Calculated properties

Within r2SCAN+rVV10, trigonal LaCaRbCl₆ (P3̄1c, no. 163) is found to have an energy above hull of 74 meV/atom, a cohesive energy of 4.35 eV/atom and a density of 2.60 g/cm³.
triclinic C₁₈H₈BrClF₂O₃ (P1̄, no. 2) was studied in r2SCAN+rVV10, where its energy above hull equals 296 meV/atom, its cohesive energy equals 5.41 eV/atom and its density equals 1.87 g/cm³.
monoclinic PdLi₂O₃ (C2/m, no. 12) was studied in r²SCAN, where its energy above hull equals 0.0 meV/atom, its cohesive energy equals 4.07 eV/atom and its density equals 5.18 g/cm³.
Within r²SCAN, CsRbSeF6 (P3m1) is found to have an energy above hull of 4 meV/atom, a cohesive energy of 3.42 eV/atom and a density of 4.27 g/cm³.
Within r2SCAN+rVV10, tetragonal Ag₂TeI₄ (I4/m, no. 87) is found to have an energy above hull of 22 meV/atom, a cohesive energy of 2.27 eV/atom, a density of 5.77 g/cm³ and a formation energy with spin-orbit coupling of -0.170 eV/atom.
Within r²SCAN, LiPuO2(PO4) (P-1) is found to have an energy above hull of 0.0 meV/atom, a cohesive energy of 5.43 eV/atom, a density of 5.28 g/cm³ and a formation energy with spin-orbit coupling of -2.655 eV/atom.
Within r²SCAN, triclinic RhRbH₄ (P1̄, no. 2) is found to have an energy above hull of 27 meV/atom, a cohesive energy of 2.84 eV/atom and a density of 3.85 g/cm³.
orthorhombic AuGdO₃ (Pbcm, no. 57) was studied in r²SCAN, where its energy above hull equals 0.0 meV/atom, its cohesive energy equals 5.23 eV/atom, its density equals 9.70 g/cm³ and its formation energy with spin-orbit coupling equals -2.054 eV/atom.
Within r²SCAN, orthorhombic vanadium antimonate (Pnna, no. 52) is found to have an energy above hull of 22 meV/atom, a cohesive energy of 5.15 eV/atom, a density of 5.24 g/cm³ and a formation energy with spin-orbit coupling of -2.049 eV/atom. In the lab, VSbO4 (P42/mnm) shows a density of 5980 kg/m³.
Within r2SCAN+U, rhombohedral TiMnBi₂O₆ (R3, no. 146) is found to have an energy above hull of 22 meV/atom, a density of 7.77 g/cm³ and a formation energy with spin-orbit coupling of -1.993 eV/atom.
Within r²SCAN, tetragonal CaK₂P₄O₁₂ (I4̄, no. 82) is found to have an energy above hull of 0.0 meV/atom, a cohesive energy of 5.30 eV/atom and a density of 2.70 g/cm³.
Within r2SCAN+rVV10, Na2BiInSe4 (P2/m) is found to have an energy above hull of 14 meV/atom, a cohesive energy of 3.21 eV/atom, a density of 5.67 g/cm³ and a formation energy with spin-orbit coupling of -0.883 eV/atom.
Within r2SCAN+U, orthorhombic Co₂KRb₂F₇ (Imm2, no. 44) is found to have an energy above hull of 0.0 meV/atom and a density of 4.16 g/cm³.
Within r²SCAN, CaPdO3 (P21/m) is found to have an energy above hull of 0.0 meV/atom, a cohesive energy of 4.63 eV/atom and a density of 5.72 g/cm³.
cubic GdRbFr₂F₆ (Fm3̄m, no. 225) was studied in r²SCAN, where its energy above hull equals 0.0 meV/atom, its density equals 5.69 g/cm³ and its formation energy with spin-orbit coupling equals -3.492 eV/atom.
monoclinic OsLuSr₂O₆ (P2₁/c, no. 14) was studied in r²SCAN, where its energy above hull equals 0.0 meV/atom, its cohesive energy equals 6.07 eV/atom, its density equals 7.86 g/cm³ and its formation energy with spin-orbit coupling equals -2.766 eV/atom.
trigonal AgLi₄Br₅ (P3m1, no. 156) was studied in r2SCAN+rVV10, where its energy above hull equals 29 meV/atom, its cohesive energy equals 3.15 eV/atom and its density equals 3.49 g/cm³.
monoclinic InPbS₂Br (P2₁/m, no. 11) was studied in r2SCAN+rVV10, where its energy above hull equals 87 meV/atom, its cohesive energy equals 3.44 eV/atom, its density equals 5.49 g/cm³ and its formation energy with spin-orbit coupling equals -0.722 eV/atom.
Within r2SCAN+U, monoclinic Mg₃Fe₃As₄O₁₆ (P2₁/c, no. 14) is found to have an energy above hull of 51 meV/atom and a density of 4.08 g/cm³.
Cu2FeSbO6 (Ibca) was studied in r2SCAN+U, where its energy above hull equals 28 meV/atom, its density equals 6.06 g/cm³ and its formation energy with spin-orbit coupling equals -1.309 eV/atom.
r-boron nitride was studied in r2SCAN+rVV10, where its energy above hull equals 0.0 meV/atom, its cohesive energy equals 6.96 eV/atom and its density equals 2.34 g/cm³. In the lab, BN (R3m) shows a density of 2.25 g/cm³ (rhombohedral). In the lab, BN (phase not stated) shows a cohesive energy of 306.13 kcal/mol (single crystal, 0 K).
Within r2SCAN+rVV10, triclinic C₁₃H₁₇NO₄ (P1̄, no. 2) is found to have an energy above hull of 137 meV/atom, a cohesive energy of 4.79 eV/atom and a density of 1.39 g/cm³.
rhombohedral SnK₃Br₆ (R3̄, no. 148) was studied in r2SCAN+rVV10, where its energy above hull equals 67 meV/atom, its cohesive energy equals 2.98 eV/atom, its density equals 3.21 g/cm³ and its formation energy with spin-orbit coupling equals -1.463 eV/atom.
triclinic Re₃NiLa₅O₁₆ (P1̄, no. 2) was studied in r2SCAN+U, where its energy above hull equals 16 meV/atom, its density equals 8.09 g/cm³ and its formation energy with spin-orbit coupling equals -2.860 eV/atom.
Within r²SCAN, monoclinic CdCu₂SiTe₂S₂ (C2, no. 5) is found to have an energy above hull of 58 meV/atom, a cohesive energy of 3.40 eV/atom, a density of 5.25 g/cm³ and a formation energy with spin-orbit coupling of -0.393 eV/atom.
monoclinic Ac₂O₄ (C2/m, no. 12) was studied in r²SCAN, where its energy above hull equals 0.0 meV/atom, its cohesive energy equals 6.16 eV/atom, its density equals 8.32 g/cm³ and its formation energy with spin-orbit coupling equals -3.082 eV/atom.
Within r2SCAN+rVV10, trigonal RhSF (P3m1, no. 156) is found to have an energy above hull of 0.0 meV/atom, a cohesive energy of 4.48 eV/atom and a density of 5.71 g/cm³.
Within r2SCAN+U, monoclinic Np₂ScBa₃O₉ (Cm, no. 8) is found to have an energy above hull of 23 meV/atom and a density of 7.43 g/cm³.
tetragonal SnIn₄Br₆ (P4/mnc, no. 128) was studied in r2SCAN+rVV10, where its energy above hull equals 37 meV/atom, its cohesive energy equals 2.82 eV/atom, its density equals 5.07 g/cm³ and its formation energy with spin-orbit coupling equals -0.726 eV/atom.
Within r2SCAN+rVV10, orthorhombic Al₂Sr₅As₆ (Pbam, no. 55) is found to have an energy above hull of 19 meV/atom, a cohesive energy of 3.93 eV/atom and a density of 4.47 g/cm³.
tetragonal UCeBa₂O₆ (I4/m, no. 87) was studied in r2SCAN+U, where its energy above hull equals 7 meV/atom and its density equals 7.14 g/cm³.
Within r2SCAN+U, Sr3Mn2O6 (I4/mmm) is found to have an energy above hull of 27 meV/atom and a density of 5.26 g/cm³.